DFT results

PET-OMat-S (machine-learned potential) predicts that HgTe in F-43m has a volume of the conventional unit cell of 296.6 Å³ and a number of atoms in the cell of 8.
r2SCAN gives AuTaO4 in Cmmm a volume of the conventional unit cell of 168.1 Å³ and a number of formula units Z of 2.
r2SCAN+rVV10 predicts that Bi<sub>2</sub>SnTe<sub>4</sub> in R-3m has a volume of the conventional unit cell (hexagonal axes) of 716.7 Å³ and a number of formula units Z of 3.
r2SCAN+rVV10 gives GaK<sub>3</sub>Sb<sub>2</sub> in Ibam a volume of the conventional unit cell of 891.4 Å³ and a number of formula units Z of 4.